DFT results

| formula | space group | method | result |
|---|---|---|---|
| monoclinic TiNbSiGe | #8 | r²SCAN | cell volume 126.2 Å³; number of atoms in the cell 8 |
| orthorhombic VAgAu4 | #47 | r²SCAN | volume of the conventional unit cell (Z = 1) 102.7 Å³; volume per atom 17.12 Å³ |
| SnSi4Ge5 | Cm | optB88-vdW | volume of the conventional unit cell 472.6 Å³; number of atoms in the cell 20 |
| beta-HgS | F-43m | LDA | cell volume 198.3 Å³; number of atoms in the cell 8 |
| rhombohedral Li3InGa | #160 | PET-OMAD-S (machine-learned potential) | unit cell volume (hexagonal axes, 15 atoms) 248.7 Å³; volume per atom 16.58 Å³ |
| tetragonal PdTl2Br5Cl | #107 | HSE06 | unit cell volume 556.7 Å³; number of formula units Z 2 |
| Zr2GeN4 | P-4m2 | r²SCAN | cell volume (Z = 1) 87.29 Å³ |
| CsCu2Cl3 | Cmcm | PET-OMAD-S (machine-learned potential) | unit cell volume (24 atoms) 615.0 Å³; volume per atom 25.62 Å³ |
| hexagonal RaMo3S3 | #176 | r2SCAN+rVV10 | unit cell volume (Z = 2) 294.7 Å³ |
| RaAcPtAu3 | P3m1 | r²SCAN | volume of the unit cell 166.6 Å³; number of atoms in the cell 6; volume per atom 27.76 Å³ |
| ScLaSe3 | P21/m | PBEsol | conventional cell volume (10 atoms) 261.2 Å³ |
| CsKNa3H5 | Cm | LDA | cell volume 347.0 Å³; number of formula units Z 2; volume per atom 17.35 Å³ |
| tetragonal YAg2In | #139 | TM | volume of the conventional unit cell 164.0 Å³; number of atoms in the cell 8 |
| monoclinic CsCu3S2 | #12 | PBEsol | conventional cell volume (24 atoms) 450.7 Å³; volume per atom 18.78 Å³ |
| hexagonal BeSiN2 | #187 | PET-OMat-S (machine-learned potential) | volume of the conventional unit cell 38.89 Å³; number of formula units Z 1 |
| AgMnF5 | C2/c | r2SCAN+U | volume of the conventional unit cell (Z = 4) 390.6 Å³ |
| rhombohedral Sr2SeTe | #166 | r²SCAN | unit cell volume (hexagonal axes, 12 atoms) 410.7 Å³ |
| NiRh3Pt4 | C2/m | r²SCAN | conventional cell volume (16 atoms) 228.5 Å³ |
| tetragonal Sr2MgZn4Ge3 | #115 | r²SCAN | unit-cell volume 205.7 Å³; number of atoms in the cell 10 |
| tetragonal Ba2YTaO6 | #87 | HSE06 | cell volume (Z = 2) 299.6 Å³; volume per atom 14.98 Å³ |
| tetragonal Au2CoSn | #123 | LDA | volume of the unit cell (Z = 1) 66.60 Å³ |
| CaAg2SiS4 | I222 | r2SCAN+D3(BJ) | unit cell volume (16 atoms) 330.9 Å³; volume per atom 20.68 Å³ |
| rhombohedral In3Ga2As4Bi | #160 | PBEsol | unit-cell volume (hexagonal axes, 30 atoms) 830.6 Å³ |
| tetragonal Cd2SSe | #115 | PBEsol | volume of the unit cell 105.9 Å³; number of formula units Z 1 |